When Au6CuZn8 [R-3] is calculated with r²SCAN, the CIELAB lightness L* is 86, the a* value is -3, the CIELAB yellow-blue coordinate b* is 5 and the metric chroma C*_ab is 6.

We ran r2SCAN+U on AsCa2NiO6 [P21/m] and found that its energy above the ground-state hull is 134 meV/atom and its calculated density is 4.88 g/cc.

When n-type conduction in CdH10C8O12 [P-1] is calculated with HSE06 + spin-orbit coupling, the thermopower at 900 K for a doping level of 1e+18 cm⁻³ is -743 μV/K, the thermopower at 900 K for a doping level of 1e+19 cm⁻³ is -544 μV/K, the thermopower at 900 K for a doping level of 1e+20 cm⁻³ is -345 μV/K and the thermopower at 900 K for a doping level of 1e+21 cm⁻³ is -136 μV/K.

We ran r2SCAN+rVV10 on the ordered Hg0.5Cd0.5Te(001) surface [P-4m2] and found that its surface energy σ is 0.23 J/m^2.

We ran r2SCAN+U on the (001) surface of MnSeO3 [P21/c] (ending in O over Se, from the bulk band edges) and found that its surface EA is 2.19 eV.

When ordered DySI0.5Cl0.5 [Pmm2] is calculated with r2SCAN+rVV10, the average electron effective mass is 0.73 m_0.

When F28H8K10N2NaRhZn6 [P1] is calculated with HSE, the theoretical min. direct gap is 4.54 eV and the theoretical E_gap with SO coupling is 4.46 eV.

When CaS8Zr4 [C2/m] is calculated with r²SCAN, the unscreened free-electron (Drude) plasma energy is 2.77 eV, the minimum unscreened plasma energy over polarizations is 0.23 eV, the lowest volume plasmon energy E_p is 1.33 eV, the transparency bandwidth above the plasmon resonance is 0.93 eV, the solar absorptance α_s (opaque) is 68 % and the light transmittance τ_v of a 10 nm layer is 75 %.